Simulation summary

gallium aluminum phosphide (Ga₂AlP₃) (space group Cm)
functional: r²SCAN
volume of the conventional unit cell: 487.9 Å³
number of atoms in the cell: 24
volume per atom: 20.33 Å³

zirconium niobium iron antimonide (ZrNb₃Fe₄Sb₄) (space group P-43m)
functional: r²SCAN
volume of the conventional unit cell: 214.0 Å³
number of atoms in the cell: 12

ordered Ba₂Al₀.₅Ga₀.₅Te₄ (space group Pm)
functional: PET-OMat-S (machine-learned potential)
volume of the conventional unit cell (14 atoms): 532.2 Å³

magnesium zinc oxide (MgZnO₂) (space group I4₁/amd)
functional: SevenNet-l3i5 (machine-learned potential)
volume of the conventional unit cell: 159.0 Å³
number of formula units Z: 4

TaP4 (space group P4/mmm)
functional: MACE-MPA-0 (machine-learned potential)
volume of the conventional unit cell (Z = 1): 83.81 Å³
volume per atom: 16.76 Å³

TiPd3Pt4 (space group I4/mmm)
functional: r²SCAN
volume of the conventional unit cell (16 atoms): 242.1 Å³

barium strontium bismuth antimonide (BaSrBiSb₅) (space group P4/mmm)
functional: GGA-PBEsol
volume of the conventional unit cell (Z = 1): 235.1 Å³

Sr2ZrSnO6 (space group I4/m)
functional: rigid-ion Morse (force field)
volume of the conventional unit cell: 275.0 Å³
number of atoms in the cell: 20
volume per atom: 13.75 Å³